r2SCAN+rVV10 with HSE06 band edges gives a Ge(110)/trigonal Si3N4(10-10) heterostructure a valence-band offset (film minus the substrate) of 2.00 eV and a conduction-band offset (film minus the substrate) of -3.47 eV.
r2SCAN+rVV10 with HSE06 band edges predicts that a K2Te(110)/GaAs(110) heterostructure has a valence-band offset (film minus the substrate) of -1.53 eV and a conduction-band offset (film minus the substrate) of -0.0517 eV.
r2SCAN+rVV10 with HSE06 band edges gives a CdBr2(0001)/Si(110) heterostructure, fit 3 a valence-band offset (film minus the substrate) of -2.54 eV and a conduction-band offset (film minus the substrate) of 0.229 eV.
r2SCAN+rVV10 with HSE06 band edges gives P-4m2 InGaP2(001) [zincblende (100)] on F-43m ZnS(110) a valence-band offset (film minus the substrate) of 0.922 eV and a conduction-band offset (film minus the substrate) of -0.702 eV.
r2SCAN+rVV10 with HSE06 band edges gives P-62m NaO(10-10) on Fm-3m SrO(100) a valence-band offset (film minus the substrate) of 0.01 eV and a conduction-band offset (film minus the substrate) of -0.79 eV.
r2SCAN+rVV10 with HSE06 band edges predicts that a HfSiO4(110)/Na2Te(110) heterostructure has a valence-band offset (film minus the substrate) of -3.16 eV and a conduction-band offset (film minus the substrate) of 1.41 eV.
r2SCAN+rVV10 with HSE06 band edges gives a hexagonal CuAlO2(10-10)/tetragonal BaTiO3(100) heterostructure a valence-band offset (film minus the substrate) of 1.77 eV and a conduction-band offset (film minus the substrate) of 1.99 eV.
r2SCAN+rVV10 with HSE06 band edges gives an Ag3PSe4(010)/Si(111) heterostructure a valence-band offset (film minus the substrate) of -0.191 eV and a conduction-band offset (film minus the substrate) of 0.0212 eV.
r2SCAN+rVV10 with HSE06 band edges gives an InSb(110)/Sb2Se3(100) heterostructure a valence-band offset (film minus the substrate) of 0.74 eV and a conduction-band offset (film minus the substrate) of -0.51 eV.
r2SCAN+rVV10 with HSE06 band edges predicts that F-43m SiGe(110) on F-43m CdTe(110) has a valence-band offset (film minus the substrate) of 1.25 eV and a conduction-band offset (film minus the substrate) of 0.97 eV.
r2SCAN+rVV10 with HSE06 band edges predicts that R3m GeTe(11-20) on Pnma MgB4(101) has a valence-band offset (film minus the substrate) of -0.218 eV and a conduction-band offset (film minus the substrate) of -0.187 eV.
r2SCAN+rVV10 with HSE06 band edges gives a TlSbTe2(01-12)/MoO3(100) heterostructure a valence-band offset (film minus the substrate) of 3.20 eV and a conduction-band offset (film minus the substrate) of 0.106 eV.
r2SCAN+rVV10 with HSE06 band edges gives an AgAlTe2(101)/cubic HfO2(111) heterostructure a valence-band offset (film minus the substrate) of 3.01 eV and a conduction-band offset (film minus the substrate) of -0.463 eV.
r2SCAN+rVV10 with HSE06 band edges gives P43212 Cu2S(101) on P4/nmm CaHI(001) a valence-band offset (film minus the substrate) of 1.40 eV and a conduction-band offset (film minus the substrate) of -1.20 eV.
r2SCAN+rVV10 with HSE06 band edges gives an AlAs(110)/Ge2ON2(110) heterostructure a valence-band offset (film minus the substrate) of 2.81 eV and a conduction-band offset (film minus the substrate) of 0.332 eV.
r2SCAN+rVV10 with HSE06 band edges predicts that Pnma Ca2GeO4(100) on I4/mmm Bi2O2Se(112) has a valence-band offset (film minus the substrate) of -2.02 eV.